r2SCAN predicts that Pt2Al3 (space group P-3m1) (at 300 K) has a heat-carrier mean free path (median) of 77 nm, a κ-weighted median phonon speed of 2.7 km s⁻¹ and a τ_median of heat-conducting phonons of 23 ps.

r2SCAN predicts that Tm2S3 (space group R-3c) (at 600 K) has a heat-carrier mean free path (median) of 55 nm, a κ-weighted median phonon speed of 2.2 km s⁻¹ and a τ_median of heat-conducting phonons of 18 ps.

r2SCAN predicts that PtSiSb (space group P21/c) (at 300 K) has a heat-carrier mean free path (median) of 140 nm, a κ-weighted median phonon speed of 2.4 km s⁻¹ and a τ_median of heat-conducting phonons of 55 ps.

r2SCAN gives Nb5B6 (space group Cmmm) (at 600 K) a heat-carrier mean free path (median) of 76 nm, a κ-weighted median phonon speed of 4.0 km s⁻¹ and a τ_median of heat-conducting phonons of 19 ps.